{"compound": "Ge5Si3", "space_group": "R3m", "method": "Tersoff (force field)", "conventional cell volume (hexagonal axes) [Å³]": 518.4, "number of formula units Z": 3}
{"compound": "Sr2Si3", "space_group": "Cmcm", "method": "PET-OMat-S (machine-learned potential)", "conventional cell volume (20 atoms) [Å³]": 495.9}
{"compound": "CaAg2GeO4", "space_group": "I-42m", "method": "MACE-MPA-0 (machine-learned potential)", "conventional cell volume (Z = 2) [Å³]": 257.7}
{"compound": "CdIr2Sn2", "space_group": "P-3m1", "method": "r2SCAN+D3(BJ)-ATM", "conventional cell volume (5 atoms) [Å³]": 96.11}
{"compound": "LiSmSe2", "space_group": "R-3m", "method": "r2SCAN", "conventional cell volume (hexagonal axes) [Å³]": 291.8, "number of atoms in the cell": 12}
{"compound": "Hf2PbSi3N8", "space_group": "Pm", "method": "SevenNet-l3i5 (machine-learned potential)", "conventional cell volume [Å³]": 189.8, "number of formula units Z": 1, "volume per atom [Å³]": 13.56}
{"compound": "BaSrTi2O6", "space_group": "Pmm2", "method": "PBEsol", "conventional cell volume [Å³]": 123.3, "number of atoms in the cell": 10}
{"compound": "ZrPtP", "space_group": "P63/mmc", "method": "PBEsol", "conventional cell volume [Å³]": 100.4, "number of formula units Z": 2}
{"compound": "ScIn2Te4", "space_group": "R-3m", "method": "r2SCAN+rVV10", "conventional cell volume (hexagonal axes) [Å³]": 712.3, "number of atoms in the cell": 21}
{"compound": "Y2CuGa", "space_group": "Fm-3m", "method": "HISS", "conventional cell volume (16 atoms) [Å³]": 356.0}
{"compound": "Zr2RuN3", "space_group": "P-3m1", "method": "r2SCAN", "conventional cell volume (6 atoms) [Å³]": 66.85}
{"compound": "ordered Ge0.25Sn0.75O2", "space_group": "Pmmm", "method": "PBEsol", "conventional cell volume (12 atoms) [Å³]": 138.6, "volume per atom [Å³]": 11.55}
{"compound": "TlCuIn2Se4", "space_group": "R3m", "method": "r2SCAN", "conventional cell volume (hexagonal axes) [Å³]": 601.4, "number of atoms in the cell": 24}
{"compound": "TaZn2Al", "space_group": "P4/mmm", "method": "HSE06", "conventional cell volume [Å³]": 60.59, "number of atoms in the cell": 4}
{"compound": "RuCo2Ni", "space_group": "Cm", "method": "PET-OMat-S (machine-learned potential)", "conventional cell volume (8 atoms) [Å³]": 92.96, "volume per atom [Å³]": 11.62}
{"compound": "TaNiP", "space_group": "P-6m2", "method": "PBEsol", "conventional cell volume [Å³]": 39.17, "number of formula units Z": 1}
{"compound": "orthorhombic hafnium molybdate", "method": "r2SCAN", "conventional cell volume [Å³]": 391.6, "number of formula units Z": 2, "volume per atom [Å³]": 17.80}
{"compound": "Ba3Pd2", "space_group": "R-3", "method": "r2SCAN", "conventional cell volume (hexagonal axes) [Å³]": 1609, "number of formula units Z": 9}
{"compound": "Y2ScAlO6", "space_group": "P4/mmm", "method": "r2SCAN", "conventional cell volume [Å³]": 113.5, "number of atoms in the cell": 10}
{"compound": "Zn2Si", "space_group": "Fm-3m", "method": "PBEsol", "conventional cell volume (Z = 4) [Å³]": 196.7}
{"compound": "In3Ga3Al4P6Sb4", "space_group": "Cm", "method": "PET-OMat-S (machine-learned potential)", "conventional cell volume [Å³]": 1040, "number of atoms in the cell": 40}
{"compound": "gallium nitride", "method": "rSCAN", "conventional cell volume (4 atoms) [Å³]": 46.72, "volume per atom [Å³]": 11.68}
{"compound": "MgAg2CrF7", "space_group": "Imma", "method": "PBE+U", "conventional cell volume (Z = 4) [Å³]": 605.0}
{"compound": "In3Al3Ga2As8", "space_group": "Pm", "method": "PET-OMAD-S (machine-learned potential)", "conventional cell volume [Å³]": 395.7, "number of formula units Z": 1, "volume per atom [Å³]": 24.73}
{"compound": "V2OH2F2", "space_group": "C2/c", "method": "r2SCAN+rVV10", "conventional cell volume [Å³]": 300.2, "number of formula units Z": 4}
{"compound": "ZrNi2Cu3", "space_group": "Cmmm", "method": "HSE06", "conventional cell volume [Å³]": 159.7, "number of atoms in the cell": 12, "volume per atom [Å³]": 13.31}
{"compound": "LaCo4Si3P9", "space_group": "R3", "method": "r2SCAN+rVV10", "conventional cell volume (hexagonal axes, Z = 3) [Å³]": 718.1}
{"compound": "lithium niobate", "space_group": "P2_1/c", "method": "PET-MAD-S 1.6 (machine-learned potential)", "conventional cell volume (40 atoms) [Å³]": 478.1, "volume per atom [Å³]": 11.95}
{"compound": "LaCu2Sb2", "space_group": "P4/nmm", "method": "r2SCAN", "conventional cell volume (Z = 2) [Å³]": 219.5, "volume per atom [Å³]": 21.95}
{"compound": "Ti5TaN6", "space_group": "P-3m1", "method": "r2SCAN+SOC", "conventional cell volume (Z = 1) [Å³]": 116.1}
{"compound": "cadmium orthogermanate", "space_group": "C2/m", "method": "r2SCAN", "conventional cell volume [Å³]": 163.3, "number of formula units Z": 2}
{"compound": "orthorhombic tin selenide", "space_group": "Pnma", "method": "optB88-vdW", "conventional cell volume [Å³]": 228.6, "number of formula units Z": 4}